First-principles data

r2SCAN with the gap of HSE06, with independent particles run on pyrochlore bismuth stannate (No. 227) finished: film's extinction coefficient k at 633 nm = 0.00, film's refractive index n at 633 nm = 2.31